First-principles data

[r²SCAN+rVV10 and r²SCAN] K2SeBr6 (potassium hexabromoselenate(IV)) (space group P4/mnc, No. 128): strongest infrared line = 216 cm-1, strongest infrared line's intensity = 757 km/mol, total infrared intensity = 1396 km/mol, highest polar longitudinal frequency = 252 cm-1